{"formula": "Ta3Nb4Au2", "sg": "C2/m", "xc": "r2SCAN", "energy of formation [eV per atom]": -0.03}
{"formula": "IrCu4Ag", "sg": "P3m1", "case": "ε_[11-20] = +2%, uniaxial", "xc": "HISS", "volume [Å³ per atom]": 13.4}
{"formula": "Nb5Ru6Sb", "sg": "Immm", "xc": "r2SCAN", "permittivity at 633 nm (ε1)": 15, "permittivity at 633 nm (ε2)": 36}
{"formula": "BiInTe", "sg": "Pnma", "xc": "r2SCAN+rVV10", "rms displacement along one axis at 0 K (Bi) [Å]": 0.039, "rms displacement along one axis at 0 K (In) [Å]": 0.045, "rms displacement along one axis at 0 K (Te) [Å]": 0.042}
{"formula": "Cd2Be2STe3", "sg": "P3m1", "xc": "HSE06", "calculated smallest direct gap [eV]": 1.226, "hole mass (harmonic mean over directions) [m_e]": 0.343}
{"formula": "Ca2LaNiPt8", "sg": "R-3m", "xc": "r2SCAN", "energy of formation [eV per atom]": -0.86}
{"formula": "Ca3MgHf2Zr2O12", "sg": "P42/n", "xc": "r2SCAN", "density [g/cm³]": 5.79, "energy above competing phases [meV/atom]": 46, "cohesive energy [eV/atom]": 6.85}
{"formula": "Pt8Sn", "sg": "I4/mmm", "xc": "PBEsol", "density of states within about 0.2 eV of the Fermi level [states/eV per atom]": 0.984, "shear modulus (Hill average) [GPa]": 64.79, "Young's modulus (Hill average) [GPa]": 179.6, "elastic constant C11 [GPa]": 371.8, "elastic constant C12 [GPa]": 188.6, "elastic constant C13 [GPa]": 230.8}
{"formula": "ZrPt2Cu", "sg": "P4/mmm", "xc": "r2SCAN", "calculated band gap with spin-orbit coupling [eV]": 0.00}
{"formula": "Cs10Rb2TiPb5Sn3S4", "sg": "P1", "xc": "r2SCAN+rVV10", "shear modulus [GPa]": 5, "Young's modulus [GPa]": 13}
{"formula": "RbAgS3", "sg": "C2/c", "xc": "r2SCAN+rVV10", "mean Bader basin volume (Rb) [Å³]": 27.8, "mean Bader basin volume (Ag) [Å³]": 23.7, "mean Bader basin volume (S) [Å³]": 26.0}
{"formula": "Y2MgRh4Sn3", "sg": "P-4m2", "xc": "r2SCAN", "wavelength (dip in reflectance) [nm]": 640, "reflectance (dip in reflectance) [%]": 51}
{"formula": "D022 NbNi3", "case": "300 K", "xc": "r2SCAN", "median free path (heat carriers) [nm]": 20, "median speed (heat carriers) [km/s]": 2.7, "median lifetime (heat carriers) [ps]": 8.5}
{"formula": "YSc3O8", "sg": "Cm", "xc": "MACE-MPA-0 (machine-learned potential)", "lowest optical phonon at the zone centre (negative if imaginary) [cm⁻¹]": 140.5}
{"formula": "lithium iron fluorosulfate", "sg": "P-1", "case": "element: Li", "xc": "r2SCANh", "mean binding energy of the Li [eV]": 4.11, "mean voltage for removing all the Li [V]": 4.11, "swelling with the Li, against the emptied crystal [%]": 0.9, "calculated band gap with all the Li removed [eV]": 2.52}
{"formula": "CoNi4Be8", "sg": "I4/mmm", "xc": "r2SCAN", "density [g/cm³]": 5.50, "energy above competing phases [meV/atom]": 34, "cohesive energy [eV/atom]": 4.47, "states at Fermi level [per eV per atom]": 0.29}